{"compound": "PrMn6Sn6", "space_group": "Immm", "method": "DFT (r2SCAN)", "volume of the conventional unit cell (78 atoms) [Å³]": 1565}
{"compound": "Ag16AuSn7Se16S8", "space_group": "Pm", "method": "r²SCAN+rVV10", "cell volume V [Å³]": 1218, "number of atoms in the cell": 48}
{"compound": "In₃Ga", "space_group": "Pmmn", "method": "DFT (r2SCAN)", "cell volume (8 atoms) [Å³]": 199.5}
{"compound": "ZnGa4As4Te", "space_group": "P-3m1", "method": "r²SCAN+rVV10", "unit cell volume (Z = 2) [Å³]": 470.0}
{"compound": "CaZnCdSO₆", "space_group": "R3", "method": "hybrid DFT (HSE06)", "remark": "doubtful: the cells may differ in a second way, such as a distortion that only some of them made, so their differences needn't come from the stated change", "unit cell volume (hexagonal axes) [Å³]": 320.6, "number of formula units Z": 3, "volume per atom [Å³]": 10.69}
{"compound": "K₂CaSnSe₄", "space_group": "P2/m", "method": "PET-MAD-S 1.6 (machine-learned potential)", "conventional cell volume [Å³]": 229.4, "number of atoms in the cell": 8}
{"compound": "Ca3AsN", "space_group": "Pnma", "method": "DFT (r2SCAN)", "unit cell volume [Å³]": 426.6, "number of formula units Z": 4}
{"compound": "NiPt", "space_group": "Pmmm", "method": "DFT (r2SCAN)", "volume of the unit cell (Z = 6) [Å³]": 158.6}
{"compound": "Sn4PbSi3", "space_group": "Pmm2", "method": "DFT (r2SCAN)", "unit cell volume [Å³]": 236.5, "number of atoms in the cell": 8}
{"compound": "CrGe₂Se₃", "space_group": "Immm", "method": "SevenNet-l3i5 (machine-learned potential)", "unit cell volume [Å³]": 255.0, "number of formula units Z": 2}
{"compound": "Nb₂WMo", "space_group": "F4̄3m", "method": "DFT (r2SCAN)", "cell volume [Å³]": 267.2, "number of atoms in the cell": 16}
{"compound": "Al₃O₃(PO₄)", "space_group": "R3m", "method": "DFT (r2SCAN)", "volume of the unit cell (hexagonal axes) [Å³]": 334.3, "number of formula units Z": 3, "volume per atom [Å³]": 10.13}
{"compound": "MoAlB₄", "space_group": "P6/mmm", "method": "DFT (r2SCAN)", "unit cell volume [Å³]": 51.50, "number of formula units Z": 1}
{"compound": "Ce₂HfO₆", "space_group": "P3̄m1", "method": "MACE-MPA-0 (machine-learned potential)", "cell volume V (9 atoms) [Å³]": 114.1}
{"compound": "NbSe₂Cl₂", "space_group": "C2/m", "method": "optB88-vdW", "unit cell volume (Z = 4) [Å³]": 480.5}
{"compound": "Sb₄As₂Se₃", "space_group": "P3̄m1", "method": "optB86b-vdW", "cell volume (9 atoms) [Å³]": 240.6, "volume per atom [Å³]": 26.73}
{"compound": "MgZn2O3", "space_group": "Pmn21", "method": "DFT-PBEsol", "unit cell volume (Z = 2) [Å³]": 141.7}
{"compound": "Pt₄AsP₆N", "space_group": "P1", "method": "DFT (r2SCAN)", "cell volume V [Å³]": 184.1, "number of atoms in the cell": 12}
{"compound": "Sn5MgO6", "space_group": "P4mm", "method": "r²SCAN+D3(BJ)", "unit cell volume (Z = 1) [Å³]": 207.5}
{"compound": "WSi", "space_group": "P2₁3", "method": "DFT-PBEsol", "volume of the unit cell [Å³]": 113.9, "number of atoms in the cell": 8}
{"compound": "MgGa4Se7", "space_group": "Imm2", "method": "DFT (r2SCAN)", "volume of the conventional unit cell (Z = 2) [Å³]": 614.9}
{"compound": "Ta₃RuN₄", "space_group": "P3̄m1", "method": "PET-MAD-S 1.6 (machine-learned potential)", "conventional cell volume [Å³]": 83.96, "number of atoms in the cell": 8}
{"compound": "C8H5ClP4", "space_group": "P-1", "method": "rVV10", "volume of the conventional unit cell [Å³]": 504.3, "number of atoms in the cell": 36}
{"compound": "hcp Al", "method": "hybrid DFT (HSE06)", "cell volume (2 atoms) [Å³]": 32.80}